DFT results

At the DFT-r2SCAN level, TiTa3Fe4 intermetallic (space group P4/mmm) shows a site moments (Ti) of -0.67 μB.